Formula  Symmetry  System  Theory  Remark  Result
Cs2KSc3F12  R-3m  -  DFT-r2SCAN  -  electronic band gap at the r2SCAN level without SOC 7.04 eV
MgO2H2(0001) on top of GaP(110)  -  -  r2SCAN+rVV10 with HSE06 band edges  -  valence band lineup (MgO2H2 measured from GaP) 0.00105 eV; conduction band lineup (MgO2H2 measured from GaP) 4.33 eV
tetragonal Pd2EuSb2  P4/nmm, no. 129  Mössbauer signal from 121Sb nuclei  DFT-r2SCAN  -  average isomer shift relative to InSb 0.42 mm/s
LaIrIn4  Cmcm  (010) surface, ending in half a plane of In over In  DFT-r2SCAN  -  γ_surf 0.98 J m⁻²
orthorhombic ordered Cs0.5Rb0.5Au  Amm2, no. 38  -  DFT-r2SCAN  -  me* (DOS) 0.61 m_0; CB effective density of states at 300 K 1.2e+19 cm⁻³; energy separation to the next conduction band 1.42 eV; mh 0.39 m_0; hole DOS effective mass 0.57 m_0; VB effective density of states at 300 K 1.1e+19 cm⁻³
rhombohedral WIn6O12  R-3, no. 148  +3% (0001) biaxial strain  DFT-r2SCAN  -  lowest q = 0 optical phonon frequency ν_opt (minus sign if imaginary) 68.28 cm^-1; one-third of the trace of the high-frequency dielectric tensor 4.891; long-wavelength index of refraction (isotropic average) 2.212; Δn (ne − no) -0.053
monoclinic GaZnCuSe3  Cm, no. 8  Cr substituting for Zn (Cr_Zn)  r2SCAN with HSE06 band edges  -  0–0 transition energy for electron capture starting from charge state +1 0.92 eV; reorganisation energy λ for electron capture by a centre of charge +1 0.12 eV; photoluminescence peak energy for radiative recombination of a conduction-band electron with the defect in charge state +1 0.79 eV; spectral width of the emission at T = 300 K (e⁻ capture, initial q = +1) 0.19 eV
monoclinic AlSeI  C2/m, no. 12  -  DFT (LDA)  -  cell volume per atom 30.3 A^3/atom
orthorhombic ordered YGa0.5Al1.5  Pmm2, no. 25  -  DFT-r2SCAN  -  C11 82.3 GPa; C12 54.3 GPa; C13 54.3 GPa; C22 183 GPa; C23 36.8 GPa; C33 183 GPa
rhombohedral CsMnN3O6  R3, no. 146  -  r2SCAN+U  -  enthalpy of formation -0.86 eV atom⁻¹
Mo(110) on top of β-silicon nitride-structured Si3N4(10−10)  -  -  r2SCAN+rVV10  this method failed its lab check  interfacial work of separation 3.41 J m⁻²; adhesion energy Wad (capped at twice the metal's surface energy) 3.41 J m⁻²; Young's contact angle 89 deg
cubic Pt7Ru  Fm-3m, no. 225  -  DFT-r2SCAN  -  cell volume per atom 15.2 A^3/atom
HfTiPd2  P21/m  -  DFT-r2SCAN  -  d ln M/d ln V 1.67
trigonal PuSrRbBr6  P-31c, no. 163  -  r2SCAN+U  -  shortest Pu–Br bond length 2.89 Å; shortest Sr–Br bond length 3.05 Å; shortest Rb–Br bond length 3.46 Å
TiMo2Al  F-43m  -  PET-OMat-S (machine-learned potential)  without LO-TO splitting  highest optical phonon frequency at Γ 329 cm^-1
tetragonal AuPt6Rh  P4/mmm, no. 123  -  DFT-r2SCAN  -  density of states at the Fermi level 1.02 per eV per atom
tetragonal ordered Hf0.5Ti0.5Au  P4mm, no. 99  -1.5% (001) biaxial strain  PET-MAD-S 1.6 (machine-learned potential)  -  energy difference ΔE with respect to the unstrained lattice 4.218 meV per atom; avg. in-plane stress (+ = tension) -2.457 GPa
rhombohedral ZnHgSSe  R3m, no. 160  -3% (0001) biaxial strain  Stillinger-Weber (force field)  -  lowest q = 0 optical phonon frequency ν_opt (minus sign if imaginary) 74.17 cm^-1
TiSn2V3(PO4)6  P1  -  DFT-HSE06  -  calculated min. direct gap 1.88 eV; calculated band gap with SOC 1.86 eV
ZrS2(0001) covered by HfRu(110)  -  -  r2SCAN+rVV10  -  shortest film–substrate distance 2.34 Å; interface dipole potential -0.88 eV
hexagonal GaN(10-10) covered by PrMg2(111)  -  -  r2SCAN+rVV10  this method failed a lab check: work of separation  interfacial work of separation 2.70 J m⁻²
Na2B2S5  Pnma  -  r2SCAN shifted to the HSE06 gap  -  direct optical absorption onset E_onset at 1 μm⁻¹ 3.93 eV; calculated E_onset − Eg 0.22 eV; direct optical absorption onset E_onset at 10 μm⁻¹ 4.15 eV; 589 nm absorption coefficient due to k-conserving transitions 0.00 per μm; η_max of an ideal 0.5 μm thick solar cell (direct transitions only) 0.1 %
cubic GaPtZrMg  F-43m, no. 216  -  DFT-r2SCAN  -  free-carrier plasma frequency 5.13 eV; vF,rms 7.17 ×10⁵ m/s; electrical resistivity times electron MFP 13.6 ×10⁻¹⁶ Ω m²
β-Ga2O3  -  Ti substituting for Ga next to In substituting for Ga (Ti_Ga–In_Ga)  DFT-HSE06  shallow levels aren't counted  maximum stable defect charge q 1 e; most negative thermodynamically stable charge state 0 e
cubic AlTaMn2  Fm-3m, no. 225  -  DFT-PBEsol  -  enthalpy of formation -0.27 eV atom⁻¹
triclinic K3Gd(C2O4)3·3H2O  P-1, no. 2  -  r2SCAN+rVV10  -  m*h (7° off [01−1]) 13 m_0; effective hole mass along a direction tilted 12° from the normal to the b–c plane 32 m_0
trigonal TlMgO6Cl  P312, no. 149  -  SevenNet-0 (machine-learned potential)  -  cell volume per atom 12.0 A^3/atom
monoclinic PaMnBeO5  C2/c, no. 15  -  r2SCAN+U shifted to the HSE06 gap  -  direct optical absorption onset E_onset at 1 μm⁻¹ 4.00 eV; calculated E_onset − Eg 0.17 eV; direct optical absorption onset E_onset at 10 μm⁻¹ 4.67 eV; 589 nm absorption coefficient due to k-conserving transitions 0.00 per μm; η_max of an ideal 0.5 μm thick solar cell (direct transitions only) 0.0 %
rhombohedral Y2SrBa3Sb2O12  R3, no. 146  electrons in the conduction band  r2SCAN + SOC  -  maximum power factor divided by relaxation time at 300 K 9.2 ×10¹⁰ W/(m K² s); maximum power factor divided by relaxation time at 600 K 27 ×10¹⁰ W/(m K² s); maximum power factor divided by relaxation time at 900 K 41 ×10¹⁰ W/(m K² s)
orthorhombic Ca3SiO  Imma, no. 74  -  DFT-r2SCAN  -  mean atoms-in-molecules (AIM) charge on Ca 1.37 e; mean atoms-in-molecules (AIM) charge on Si -2.55 e; mean atoms-in-molecules (AIM) charge on O -1.55 e
orthorhombic Al4PdNiMn2  Pmmm, no. 47  -  DFT-PBEsol  -  calculated E_gap 0.00 eV
hexagonal Rh6SrGe3Si  P-6m2, no. 187  -  DFT-r2SCAN  -  Im ε_inter at ħω = 0.5 eV 38; Im ε_inter at ħω = 0.75 eV 44; Im ε_inter at ħω = 1 eV 39; Im ε_inter at ħω = 1.25 eV 27; Im ε_inter at ħω = 1.5 eV 27; Im ε_inter at ħω = 2 eV 22